Calculated properties

| Crystal | Space group | Functional | Result |
|---|---|---|---|
| YSc5N6 | P-3m1 | r²SCAN | unit cell volume 142.9 Å³; number of formula units Z 1 |
| indium(III) arsenide (InAs) | - | MACE-MPA-0 (machine-learned potential) | unit cell volume 237.8 Å³; number of atoms in the cell 8; volume per atom 29.72 Å³ |